Calculated properties

With MS-B86bl, we obtain for L12 Fe$_3$Pt in Pm$\bar{3}$m a magnetic moment of 8.99 μB/formula unit.
Calculations on the potassium nickel hafnium fluoride KNiHf$_2$F$_{11}$ in C2/m with PBE+U (remark: another spin order may be lower) yield a net magnetic moment of 2.00 μB/formula unit.
With DFT (PBE), we obtain for TaOs intermetallic in Pnma a net moment of 0.00 μB/formula unit.
Calculations on the barium zirconium tungsten oxide Ba$_2$ZrWO$_6$ in Fm$\bar{3}$m with DFT (r2SCAN) yield a magnetic moment of 0.00 μB/formula unit.
With r2SCAN+U, we obtain for SrCo2GeO6 in R-3 a net magnetic moment of 0.00 μB/formula unit.
With MS0, we obtain for the iron oxide Fe$_9$O$_{10}$ in P$\bar{1}$ (remark: not the ground state) a total magnetic moment of 38.0 μB/formula unit.
With r2SCANh, we obtain for Ba12Lu5Bi9O42 in I4/m a magnetic moment of 0.00 μB per formula unit.
Calculations on Sr(VO)$_2$(AsO$_4$)$_2$ in P2$_1$2$_1$2$_1$ with r2SCAN+U (remark: the magnetic order is undecided) yield a total magnetic moment of 0.00 μB/formula unit.
With r2SCANh, we obtain for zincblende magnesium selenide a total spin moment of 0.00 μB per formula unit.
With DFT (r2SCAN), we obtain for NbCrGe in Pnma a magnetic moment of 0.00 μB per formula unit.
Calculations on the lithium manganese oxide Li$_4$Mn$_3$O$_8$ in F222 with DFT (r2SCAN) yield a magnetic moment per formula unit of 0.00 μB.
Calculations on Fe4CoAlSi4 in R3m with DFT (r2SCAN) (remark: the magnetic order is undecided) yield a magnetic moment of 0.00 μB/formula unit.